## Bi2MgSe4 (R-3m), substitutional lead impurity at the bismuth site, in the growth that favours it most
r2SCAN+rVV10 with HSE06 band edges results
formation energy for E_F in the middle of the band gap: -0.01 eV

## SrZr6O2F22 (P6_3mc), fluorine antisite on the oxygen site, site 2b at 1/3 2/3 0.35, in the growth that favours it most
r2SCAN with HSE06 band edges results
remark: further charges may be stable; The perfect crystal gains by a distortion that a defect or a carrier set off in another calculation, so it is probably unstable at 0 K, and these numbers are for the undistorted form
formation energy for E_F in the middle of the band gap: -2.25 eV

## KCuS (Pnma), native copper interstitial, in the growth that favours it most
r2SCAN+rVV10 with HSE06 band edges results
formation energy for E_F in the middle of the band gap: 1.46 eV

## Ba8Al10O5(BO3)12 (P-1), aluminum antisite on the boron site, site 2i at 0.4 0.72 0.65, in the growth that favours it most
r2SCAN with HSE06 band edges results
formation energy for E_F in the middle of the band gap: 0.91 eV